formula, symmetry, functional, remark, result
LiMg2In, "Fm-3m, no. 225", r²SCAN, -, cell volume 328.6 Å³; number of atoms in the cell 16
V2CAs MAX phase, -, HSE06, -, volume of the conventional unit cell (Z = 2) 91.76 Å³
HfFePtSi2, "I-4m2, no. 119", WC, -, unit cell volume (10 atoms) 145.0 Å³
BaLa2Ga3, P4/mmm, PBEsol, -, unit cell volume 164.8 Å³; number of atoms in the cell 6
BaPb5Sr2Ta4O18, "P-6, no. 174", r²SCAN, -, unit-cell volume (30 atoms) 482.7 Å³
ordered Zr0.75Ti0.25Se, "Fdd2, no. 43", PET-OMAD-S (machine-learned potential), -, unit cell volume (64 atoms) 1197 Å³
Pb3CdSe4, "C2/m, no. 12", GFN1-xTB (tight binding), -, cell volume V 409.6 Å³; number of atoms in the cell 16
C19Cr2Fe3O19Sb2, "P-1, no. 2", rVV10, doubtful: the cell isn't fully relaxed, conventional cell volume (90 atoms) 1413 Å³
AgYScAl, "F-43m, no. 216", SevenNet-0 (machine-learned potential), -, conventional cell volume (Z = 4) 354.5 Å³
Hf3P4, "C2/m, no. 12", PET-MAD-S 1.6 (machine-learned potential), -, unit cell volume (14 atoms) 279.4 Å³
Li3Au, P63/mmc, r²SCAN, -, cell volume 125.3 Å³; number of atoms in the cell 8
Cu2Mg2PH4Cl7, "Pc, no. 7", r²SCAN, -, volume of the unit cell 637.4 Å³; number of formula units Z 2
FeCo2Ga3, P4/mmm, LDA, -, unit cell volume 67.64 Å³; number of atoms in the cell 6
Ba2Sr2Zn, "P4/mmm, no. 123", LDA, -, volume of the conventional unit cell 236.3 Å³; number of formula units Z 1; volume per atom 47.25 Å³
SrYCuSe3, Cmcm, HSE06, -, unit cell volume (24 atoms) 589.7 Å³; volume per atom 24.57 Å³
HgZn4Cl6, "P-4m2, no. 115", r²SCAN, -, volume of the conventional unit cell 283.1 Å³; number of atoms in the cell 11
Ta5Pd, "Cmmm, no. 65", PBEsol, -, volume of the conventional unit cell 205.2 Å³; number of atoms in the cell 12; volume per atom 17.10 Å³
TbCuZn, "Imm2, no. 44", r²SCAN, -, unit cell volume (12 atoms) 223.2 Å³
CaZn2Al, "R-3m, no. 166", WC, -, "cell volume V (hexagonal axes, Z = 3) 244.8 Å³"
BaPtSn3, "I4mm, no. 107", r²SCAN+SOC, -, conventional cell volume (Z = 2) 270.7 Å³
elpasolite Cs2NaBiF6, "Fm-3m, no. 225", PET-MAD-S 1.6 (machine-learned potential), -, volume of the conventional unit cell (40 atoms) 765.1 Å³
Cs2AgAuCl2Br4, "I4/mmm, no. 139", PBEsol, -, unit cell volume (20 atoms) 628.4 Å³
YNbO4 (yttrium orthoniobate), "P2_1/c, no. 14", r²SCAN, -, volume of the conventional unit cell (12 atoms) 157.3 Å³; volume per atom 13.11 Å³
SrCaZn2O4, "Pmn2_1, no. 31", PBEsol, -, cell volume V 202.8 Å³; number of formula units Z 2
MnCo2Pt, "P4/mmm, no. 123", mBEEF, -, unit cell volume 52.14 Å³; number of formula units Z 1; volume per atom 13.03 Å³
Al3In3Sb4As2, "P3m1, no. 156", r²SCAN, -, volume of the conventional unit cell 359.6 Å³; number of atoms in the cell 12
NbOF2, "P4/mmm, no. 123", PBEsol, -, unit cell volume (4 atoms) 63.33 Å³
RbNaCdO2, "I-4m2, no. 119", r²SCAN+rVV10, -, unit cell volume (Z = 2) 180.9 Å³
Cs2MgH4, "I4/mmm, no. 139", WC, -, unit cell volume (14 atoms) 265.5 Å³; volume per atom 18.97 Å³
CaSc2O4 (calcium scandium oxide), "Fd-3m, no. 227", r²SCAN, -, volume of the unit cell (56 atoms) 745.4 Å³
PtGe7Te16, I-4, r²SCAN+rVV10, -, volume of the conventional unit cell (48 atoms) 1528 Å³
Ti2CdBr4, "C2/m, no. 12", PET-OMat-S (machine-learned potential), doubtful: it relaxed to a cell whose proportions differ from the given one's by over 8%, unit cell volume 447.4 Å³; number of formula units Z 2; volume per atom 31.96 Å³